{"compound": "Pb₃CdSn₂Te₄Se₂", "space_group": "Cmmm", "method": "PET-OMat-S (machine-learned potential)", "unit cell volume [Å³]": 763.4, "number of formula units Z": 2, "volume per atom [Å³]": 31.81}
{"compound": "TaCl₄", "space_group": "C2/m", "method": "MS2", "unit cell volume (20 atoms) [Å³]": 550.0, "volume per atom [Å³]": 27.50}
{"compound": "Rb₂CO₃", "space_group": "P6₃/mcm", "method": "MACE-MPA-0 (machine-learned potential)", "unit cell volume [Å³]": 215.3, "number of formula units Z": 2}
{"compound": "Ni3PtAl4", "space_group": "Pmmm", "method": "HSE12s", "unit cell volume [Å³]": 99.21, "number of atoms in the cell": 8}
{"compound": "Hf₃TiCN₃", "space_group": "Pmm2", "method": "DFT-PBEsol", "unit cell volume [Å³]": 89.12, "number of formula units Z": 1}
{"compound": "Ti2Nb2Si3", "space_group": "R-3m", "method": "DFT-PBEsol", "unit cell volume (hexagonal axes) [Å³]": 347.1, "number of formula units Z": 3}
{"compound": "vacancy-ordered double perovskite Cs₂TeBr₆", "space_group": "Fm3̄m", "method": "PET-OMAD-S (machine-learned potential)", "unit cell volume [Å³]": 1290, "number of formula units Z": 4}
{"compound": "SrRh₂Bi₂", "space_group": "P4/nmm", "method": "DFT-r2SCAN", "unit cell volume [Å³]": 241.4, "number of atoms in the cell": 10}